RbAcSiS4 in P21/m, No. 11 / r2SCAN+rVV10 / energy separation ΔE to the next valence band: 0.17 eV
Ir4Ge5 in P-4c2 / r²SCAN / energy separation ΔE to the next valence band: 0.76 eV